crystal; symmetry; theory; remark; result
AgCuAl4; P4/mmm; MACE-MPA-0 (machine-learned potential); -; "conventional cell volume 110.5 Å³; number of formula units Z 1"
monoclinic Cs2ClBr; C2/m, monoclinic; GGA-PBEsol; -; "conventional cell volume 698.4 Å³; number of atoms in the cell 16; volume per atom 43.65 Å³"
rhombohedral CoCu5S8; R-3m, rhombohedral; r2SCAN meta-GGA; -; "conventional cell volume (hexagonal axes) 674.3 Å³; number of formula units Z 3"
CsCl-type RbI; Pm-3m, cubic; GGA-PBE; -; "conventional cell volume 90.33 Å³; number of atoms in the cell 2"
tetragonal TiBe12; -; HSE06 hybrid DFT; -; "conventional cell volume 220.7 Å³; number of atoms in the cell 26; volume per atom 8.490 Å³"
trigonal AcInPuO6; P-31c, trigonal; r2SCAN+U; -; "conventional cell volume 289.4 Å³; number of formula units Z 2"
trigonal InGeP; P3m1, trigonal; r2SCAN meta-GGA; -; conventional cell volume (Z = 2) 149.0 Å³
Mn3WO6; R-3; r2SCAN+rVV10; not the ground state; "conventional cell volume (hexagonal axes) 699.9 Å³; number of formula units Z 6"
hexagonal SrPb3; P6_3/mmc, hexagonal; DFT-LDA; -; "conventional cell volume 236.2 Å³; number of atoms in the cell 8; volume per atom 29.52 Å³"
double perovskite Ca2MnReO6; -; r2SCAN meta-GGA; -; conventional cell volume (20 atoms) 233.6 Å³
orthorhombic Y4PtGa3; Imm2, orthorhombic; r2SCAN meta-GGA; -; "conventional cell volume 375.0 Å³; number of atoms in the cell 16; volume per atom 23.44 Å³"
trigonal Mn2I3Br; P3m1, trigonal; r2SCAN+rVV10; -; "conventional cell volume 190.3 Å³; number of formula units Z 1; volume per atom 31.71 Å³"
rhombohedral In5As4Sb; R3m, rhombohedral; DFT-LDA; -; "conventional cell volume (hexagonal axes) 861.2 Å³; number of formula units Z 3"
tetragonal Ti3WCu2; P4/mmm, tetragonal; BLYP; -; "conventional cell volume 94.93 Å³; number of atoms in the cell 6"
tetragonal Ba2HfTe2S2; I4/mmm, tetragonal; r2SCAN+rVV10; -; "conventional cell volume (14 atoms) 433.7 Å³; volume per atom 30.98 Å³"
orthorhombic Ra3SnO; Imma, orthorhombic; HSE06 hybrid DFT; -; conventional cell volume (20 atoms) 717.8 Å³
tetragonal SnMgS2; P4mm, tetragonal; rev-vdW-DF2; -; conventional cell volume (4 atoms) 97.68 Å³
orthorhombic Ti3MoSi2Ge2; Pmm2, orthorhombic; PET-OMAD-S (machine-learned potential); -; "conventional cell volume (Z = 1) 119.9 Å³; volume per atom 14.98 Å³"
CsCl-type BaO; Pm-3m, cubic; PET-OMat-S (machine-learned potential); -; conventional cell volume (Z = 1) 38.37 Å³
C13H18O3; P21; r2SCAN+rVV10; -; "conventional cell volume 552.8 Å³; number of formula units Z 2"
cubic MgTe; Fm-3m, cubic; PET-MAD-S 1.6+D3(BJ) (machine-learned potential); -; conventional cell volume (8 atoms) 205.9 Å³
cubic AgNbO3; -; GGA-PBEsol; -; "conventional cell volume 61.30 Å³; number of atoms in the cell 5"
Hf8Rh2AgAu; I4/mmm; DFT-LDA; -; "conventional cell volume 443.7 Å³; number of formula units Z 2"
trigonal Zn3TeSe2; P3m1, trigonal; r2SCAN+rVV10; -; "conventional cell volume 145.7 Å³; number of formula units Z 1"
tetragonal PtHg; P4/mmm, tetragonal; HSE06+D3; -; "conventional cell volume 33.42 Å³; number of formula units Z 1; volume per atom 16.71 Å³"
orthorhombic RhIr3O8; Cmmm, orthorhombic; MACE-MPA-0 (machine-learned potential); -; "conventional cell volume 265.5 Å³; number of formula units Z 2; volume per atom 11.06 Å³"
Li2Ba2BiSb; Imma; MACE-MPA-0 (machine-learned potential); -; "conventional cell volume 766.9 Å³; number of formula units Z 4"
monoclinic CuFe2O4; P2_1/m, monoclinic; r2SCAN meta-GGA; -; "conventional cell volume 149.1 Å³; number of atoms in the cell 14"
monoclinic Nb2AsP; Pc, monoclinic; GGA-PBE; -; "conventional cell volume 134.6 Å³; number of atoms in the cell 8"
SnGe3Se2S2; Pm; rev-vdW-DF2; -; conventional cell volume (8 atoms) 185.3 Å³
tetragonal NaO4Cl; I-42m, tetragonal; r2SCAN meta-GGA; -; conventional cell volume (12 atoms) 154.0 Å³
monoclinic Cd2HgIn3Sb3S3; Cm, monoclinic; AM05; -; "conventional cell volume (24 atoms) 734.2 Å³; volume per atom 30.59 Å³"